ordered Cd0.4Hg0.6S0.6Se0.4 in Imm2 (+1.2% biaxial strain parallel to (001)) was studied in r2SCAN meta-GGA (remark: without LO-TO splitting), where its highest-frequency Γ mode without LO–TO splitting equals 259 cm^-1.

Within MACE-MPA-0 (machine-learned potential), Mn2Al2Si in P-3m1 (remark: without LO-TO splitting) is found to have a highest-frequency Γ mode without LO–TO splitting of 334 cm^-1.

Within HSE06 hybrid DFT, TaNbGe in Fmmm (+1% uniaxial strain along [001]) (remark: without LO-TO splitting) is found to have a highest-frequency Γ mode without LO–TO splitting of 307 cm^-1.

Within HSE06 hybrid DFT, La4Ga2N in I4/mmm (remark: without LO-TO splitting) is found to have a highest-frequency Γ mode without LO–TO splitting of 320 cm^-1.

Ta10NbV in C2/m was studied in r2SCAN meta-GGA (remark: without LO-TO splitting), where its highest-frequency Γ mode without LO–TO splitting equals 206 cm^-1.

AgF2H in R-3m was studied in DFT (PBEsol) (remark: without LO-TO splitting), where its highest-frequency Γ mode without LO–TO splitting equals 1578 cm^-1.

Ta4V5 in I4/mmm was studied in DFT (PBEsol) (remark: without LO-TO splitting), where its highest-frequency Γ mode without LO–TO splitting equals 252 cm^-1.

Within HSE06 hybrid DFT, ZnAl in R-3m (remark: without LO-TO splitting) is found to have a highest-frequency Γ mode without LO–TO splitting of 298 cm^-1.

BiCuO2 in P63/mmc was studied in PET-OMAD-S (machine-learned potential) (remark: without LO-TO splitting), where its highest-frequency Γ mode without LO–TO splitting equals 678 cm^-1.

ordered In0.5Al0.5P0.5As0.5 in R3m was studied in PET-OMAD-S (machine-learned potential) (remark: without LO-TO splitting), where its highest-frequency Γ mode without LO–TO splitting equals 411 cm^-1.

rock salt YN (-1.5% uniaxial strain parallel to [001]) was studied in r2SCAN meta-GGA (remark: without LO-TO splitting), where its highest-frequency Γ mode without LO–TO splitting equals 257 cm^-1.

Ag8Al in I4/mmm (+1.5% biaxial strain parallel to (110)) was studied in r2SCAN meta-GGA (remark: without LO-TO splitting), where its highest-frequency Γ mode without LO–TO splitting equals 194 cm^-1.

Within DFT (PBEsol), Zn2C in P63/mmc (remark: without LO-TO splitting) is found to have a highest-frequency Γ mode without LO–TO splitting of 454 cm^-1.

Within DFT (PBEsol), Mg3STe2 in Imm2 (remark: without LO-TO splitting) is found to have a highest-frequency Γ mode without LO–TO splitting of 325 cm^-1.

ordered Sn0.5Ge1.5C in P3m1 (-1.6% biaxial strain parallel to (0001)) was studied in PET-OMAD-S (machine-learned potential) (remark: without LO-TO splitting), where its highest-frequency Γ mode without LO–TO splitting equals 667 cm^-1.

trigonal DyH3 was studied in r2SCAN meta-GGA (remark: has imaginary modes; without LO-TO splitting), where its highest-frequency Γ mode without LO–TO splitting equals 1401 cm^-1.